MgPbSSe (R3m)
functional: PET-OMAD-S (machine-learned potential)
volume of the unit cell (hexagonal axes): 274.1 Å³
number of formula units Z: 3

Hf<sub>2</sub>SiGeO<sub>8</sub> (P-1)
functional: LDA
volume of the unit cell (12 atoms): 122.3 Å³

ZnPtF<sub>6</sub> (R-3)
functional: r²SCAN
volume of the unit cell (hexagonal axes, 24 atoms): 295.0 Å³

YHfZr<sub>6</sub>Cu<sub>4</sub> (I4mm)
functional: r²SCAN
volume of the unit cell: 473.3 Å³
number of atoms in the cell: 24

Be4TeO7 (F-43m)
functional: LDA
volume of the unit cell: 427.8 Å³
number of formula units Z: 4
volume per atom: 8.912 Å³

Au<sub>2</sub>ZnSiTe<sub>4</sub> (I-42m)
functional: BLYP+D3(BJ)-ATM
volume of the unit cell: 469.0 Å³
number of formula units Z: 2

LaSbO<sub>4</sub> (Cmc2<sub>1</sub>)
functional: SevenNet-0 (machine-learned potential)
volume of the unit cell: 337.5 Å³
number of formula units Z: 4

In<sub>3</sub>AlN<sub>4</sub> (Cm)
functional: PET-OMAD-S (machine-learned potential)
volume of the unit cell: 226.1 Å³
number of formula units Z: 2

LuB<sub>2</sub>C<sub>2</sub> (P4/mbm)
functional: r²SCAN
volume of the unit cell (10 atoms): 96.80 Å³
volume per atom: 9.680 Å³

Ag2ZnF4 (I-4)
functional: HISS+SOC
volume of the unit cell: 296.7 Å³
number of atoms in the cell: 14

K2NaScF6 (I4/m)
functional: r2SCAN+D3(BJ)
volume of the unit cell: 293.8 Å³
number of atoms in the cell: 20
volume per atom: 14.69 Å³

C<sub>18</sub>H<sub>15</sub>Br<sub>2</sub>NO<sub>2</sub> (Pc)
functional: r2SCAN+rVV10
volume of the unit cell (Z = 2): 823.8 Å³

L10 IrMn (P4/mmm)
functional: HSE
volume of the unit cell: 28.91 Å³
number of atoms in the cell: 2

HfZn<sub>3</sub> (Pm-3m)
functional: r²SCAN
volume of the unit cell: 63.91 Å³
number of formula units Z: 1
volume per atom: 15.98 Å³

cubic ZrN
functional: PBE+D2
volume of the unit cell: 96.76 Å³
number of atoms in the cell: 8

RbKBi2S4 (C2)
functional: r2SCAN+rVV10
volume of the unit cell: 490.2 Å³
number of atoms in the cell: 16
volume per atom: 30.64 Å³

Fr2AuO2 (I4/mmm)
functional: r2SCAN+rVV10
volume of the unit cell: 281.0 Å³
number of atoms in the cell: 10
volume per atom: 28.10 Å³

YNi<sub>2</sub>Ge<sub>2</sub> (P4/nmm)
functional: r²SCAN
volume of the unit cell (Z = 2): 157.5 Å³
volume per atom: 15.75 Å³

AuIn<sub>2</sub> (P4/mmm)
functional: GGA-PBEsol
volume of the unit cell (Z = 1): 67.78 Å³

ScWMo<sub>4</sub> (C2/m)
functional: GGA-PBEsol
volume of the unit cell (Z = 2): 191.1 Å³

ScZrC (Pmmn)
functional: r²SCAN
volume of the unit cell: 104.6 Å³
number of atoms in the cell: 6
volume per atom: 17.43 Å³

ZrTa<sub>3</sub>Sn<sub>2</sub> (Fmm2)
functional: GGA-PBEsol
volume of the unit cell: 477.3 Å³
number of formula units Z: 4

Mg2CdZn3Te6 (P3m1)
functional: GGA-PBEsol
volume of the unit cell (12 atoms): 293.7 Å³

Ta<sub>2</sub>HfMoP<sub>4</sub> (P3m1)
functional: HSE
volume of the unit cell (Z = 1): 126.1 Å³

Sn<sub>2</sub>Si<sub>5</sub>C<sub>5</sub> (Cm)
functional: r²SCAN
volume of the unit cell (Z = 2): 438.2 Å³
volume per atom: 18.26 Å³

KNiTlF6 (Imma)
functional: PBE+U
volume of the unit cell (Z = 4): 651.2 Å³

ZrMoN<sub>2</sub> (P-6m2)
functional: PET-OMat-S (machine-learned potential)
volume of the unit cell (4 atoms): 43.76 Å³
volume per atom: 10.94 Å³

TiMo<sub>3</sub>Te<sub>8</sub> (P-6m2)
functional: r2SCAN+rVV10
volume of the unit cell: 314.4 Å³
number of formula units Z: 1

ScFeSb (P6<sub>3</sub>mc)
functional: SevenNet-0 (machine-learned potential)
remark: doubtful: it relaxed to a cell whose proportions differ from the given one's by over 8%
volume of the unit cell: 111.2 Å³
number of atoms in the cell: 6

Hf<sub>3</sub>As<sub>2</sub> (Pnma)
functional: r²SCAN
volume of the unit cell (Z = 4): 385.8 Å³
volume per atom: 19.29 Å³

Cs<sub>2</sub>SnO<sub>3</sub> (Cmcm)
functional: HSE
volume of the unit cell: 515.5 Å³
number of atoms in the cell: 24
volume per atom: 21.48 Å³

Y2AlSi2 (P4/mbm)
functional: r²SCAN
volume of the unit cell: 202.5 Å³
number of atoms in the cell: 10